At the DFT-r2SCAN level, monoclinic Y3CuGa3 (space group C2/m, No. 12) shows a theoretical band gap of 0.00 eV.

According to DFT-r2SCAN, tetragonal CaCuSeF (space group P4/nmm, No. 129) has a gap slope with pressure of 69.6 meV/GPa, a theoretical gap slope with log volume of -5.11 eV, a theoretical least direct gap slope with log volume of -5.11 eV and a hydrostatic bulk modulus of 73.5 GPa.

At the r2SCAN+rVV10 level, monoclinic PtBi3 (space group P21/m, No. 11) shows an absorption of a small sphere in water (400 to 700 nm) of 13 μm²/μm³ and an absorption of a small sphere in water (700 to 1350 nm) of 3.7 μm²/μm³.

At the DFT-r2SCAN level, YCuGa (space group Pnma) shows a nearest neighbours (Cu–Ga) of 2.50 Å and a nearest neighbours (Y–Cu) of 2.98 Å.